First-principles data

triclinic ZrAu2Cs2S3Se (No. 1) was studied in DFT-PBEsol, where its volume of the conventional unit cell (9 atoms) equals 250.8 Å³.
HfZrO4 (I-4m2) was studied in SevenNet-l3i5 (machine-learned potential), where its volume of the conventional unit cell (12 atoms) equals 174.2 Å³.
SrNiGa6 (P4/mmm) was studied in DFT-r2SCAN, where its unit cell volume equals 146.0 Å³, its number of formula units Z equals 1 and its volume per atom equals 18.25 Å³.
Within DFT (LDA), orthorhombic WTa2CN2 (No. 38) is found to have a cell volume of 132.4 Å³, a number of formula units Z of 2 and a volume per atom of 11.03 Å³.
Within TM, monoclinic Y4Te3Se2S2 (No. 5) is found to have a unit cell volume of 620.9 Å³ and a number of formula units Z of 2.
Within DFT-r2SCAN, monoclinic Zn3Fe3Nb2Zr4 (No. 12) is found to have a cell volume of 401.0 Å³ and a number of atoms in the cell of 24.
Within DFT-r2SCAN, tetragonal Pd2PtIrCo4Si4 (No. 121) is found to have a unit-cell volume of 325.4 Å³ and a number of atoms in the cell of 24.
hexagonal SnCoTa (No. 189) was studied in DFT-PBEsol, where its volume of the conventional unit cell (Z = 3) equals 142.6 Å³.